DFT results

1. Zr2TeS3 [C2/m]: HSE06+SOC relaxation-time-normalized electrical conductivity of the undoped crystal along its most conductive axis at 300 K 0.0050 ×10¹⁸ per Ω m s, relaxation-time-normalized electrical conductivity of the undoped crystal along its most conductive axis at 600 K 0.61 ×10¹⁸ per Ω m s, relaxation-time-normalized electrical conductivity of the undoped crystal along its most conductive axis at 900 K 3.8 ×10¹⁸ per Ω m s, relaxation-time-normalized conductivity at 300 K (undoped, second-highest principal value) 0.0027 ×10¹⁸ per Ω m s, relaxation-time-normalized conductivity at 600 K (undoped, second-highest principal value) 0.29 ×10¹⁸ per Ω m s, relaxation-time-normalized conductivity at 900 K (undoped, second-highest principal value) 1.5 ×10¹⁸ per Ω m s
2. trigonal Ag2BaS2 [P-3m1]: r2SCAN+SOC intrinsic σ/τ at 900 K 0.0016 ×10¹⁸ per Ω m s
3. monoclinic C9H9Br2CuN2 [C2/m]: r2SCAN+SOC (remark: The undoped crystal's own electrons and holes change the coefficient by 10 μV/K or more up to 10¹⁹ per cm³ at 300 K, up to 10²¹ at 600 K and up to 10²¹ at 900 K, and the second set's often at heavier doping and lower temperature too. Those values, of which some even have their sign reversed, hang on the gap, and on giving electrons and holes the same relaxation time. r2SCAN usually makes a gap too narrow. HSE06 gives these bands a gap of 1.19 eV; The holes are so heavy that they may hop rather than move in bands, which the calculation assumes) intrinsic σ/τ at 300 K 0.015 ×10¹⁸ per Ω m s, intrinsic σ/τ at 600 K 0.44 ×10¹⁸ per Ω m s, intrinsic σ/τ at 900 K 1.3 ×10¹⁸ per Ω m s
4. orthorhombic titanium trisulfide (TiS3) [Cmcm]: HSE06+SOC intrinsic σ/τ at 600 K 0.00031 ×10¹⁸ per Ω m s, intrinsic σ/τ at 900 K 0.014 ×10¹⁸ per Ω m s